- SnHg2GeAs4 (I-4, no. 82): r2SCAN+rVV10 mean Bader charge (Hg) 0.13 e, mean Bader charge (Sn) 0.81 e, mean Bader charge (Ge) 0.53 e, mean Bader charge (As) -0.40 e
- GaMg4Ca (Pmma, no. 51): r2SCAN mean Bader charge (Ca) 1.29 e, mean Bader charge (Mg) 0.66 e, mean Bader charge (Ga) -3.80 e
- SnGa3Ba2 (Fmmm, no. 69): r2SCAN mean Bader charge (Ba) 1.25 e, mean Bader charge (Ga) -0.54 e, mean Bader charge (Sn) -0.88 e
- ordered Ta1.5Nb0.5S3 (P6322, no. 182): r2SCAN mean Bader charge (Ta) 1.63 e, mean Bader charge (Nb) 1.58 e, mean Bader charge (S) -1.08 e
- PaCs5S5 (C2, no. 5): r2SCAN+rVV10 mean Bader charge (Cs) 0.78 e, mean Bader charge (Pa) 2.33 e, mean Bader charge (S) -1.25 e
- Ga2IrLa8 (C2/m, no. 12): r2SCAN mean Bader charge (La) 0.74 e, mean Bader charge (Ir) -2.41 e, mean Bader charge (Ga) -1.77 e
- La6P5Te (C2/m): r2SCAN+rVV10 mean Bader charge (La) 1.68 e, mean Bader charge (P) -1.76 e, mean Bader charge (Te) -1.28 e
- SnHgAg2Se2S2 (C2, no. 5): r2SCAN+rVV10 mean Bader charge (Ag) 0.38 e, mean Bader charge (Hg) 0.51 e, mean Bader charge (Sn) 1.42 e, mean Bader charge (Se) -0.58 e, mean Bader charge (S) -0.77 e